| Compound | Symmetry | Functional | Fermi-level density of states [per eV per atom] |
|---|---|---|---|
| monoclinic ordered PdGe0.5Si0.5 | P21/m | DFT-r2SCAN | 0.25 |
| tetragonal Sc8GaS4 | I4/m | DFT-r2SCAN | 0.46 |